According to r²SCAN, a neutral vacant Co site in Co3GaAl2 (P4/mmm) (site 2g at 0 0 0.33, Co-rich) has a formation energy of 0.76 eV.
At the HSE level, a neutral vacant Al site (site 4 of 4) in NbMoAg2Al4 (Pmm2) (32-atom cell, from the pure elements) (remark: doubtful: it includes the strain energy of another functional's geometry) shows a formation energy of 3.03 eV.
According to r2SCAN+rVV10, a neutral vacant Ge site in GeAsSe (Pnna) (site 4c at 0.25 0 0.23, Ge-rich) has a formation energy of 1.57 eV.
According to GGA-PBEsol, a neutral vacant Ru site in Hf2RuGe2 (P4/mbm) (30-atom cell, from the pure elements) has a formation energy of 2.21 eV.
According to r²SCAN, a neutral Sr vacancy in Sr4RuO6 (R-3c) (site 6a at 0 0 0.25, Sr-rich) has a formation energy of 3.94 eV.
At the r²SCAN level, a neutral Y vacancy (site 1 of 3) in MgY3Ag4 (P4/mmm) (32-atom cell, from the pure elements) shows a formation energy of 1.79 eV.
According to r2SCAN+rVV10, a neutral S vacancy in Ga4Se3S (Pmn21) (32-atom cell, from the pure elements) has a formation energy of 3.53 eV.
At the vdW-DF-cx level, neutral Nb on the Sn site (site 1 of 2) in a sheet of NbSn3S8 (36-atom cell, from the pure elements) (remark: doubtful: it includes the strain energy of another functional's geometry) shows a formation energy of -2.04 eV.
At the r²SCAN level, a neutral B vacancy in CaSi2B2O8 (Pnma) (B-rich) shows a formation energy of 11.07 eV.
According to r2SCAN+D3(BJ), a neutral Ca vacancy in Ca2ScRh7P3 (I-4m2) (26-atom cell, from the pure elements) has a formation energy of 4.35 eV.
At the AM05 level, a neutral Li interstitial in MgZn4Se4Te (Cm) (30-atom cell, from the pure elements) (remark: doubtful: it includes the strain energy of another functional's geometry) shows a formation energy of 0.57 eV.
According to r2SCAN+D3(BJ)-ATM, neutral O at an interstitial site in Nb2W2S7Te (P3m1) (36-atom cell, from the pure elements) (remark: doubtful: it includes the strain energy of another functional's geometry) has a formation energy of -2.53 eV.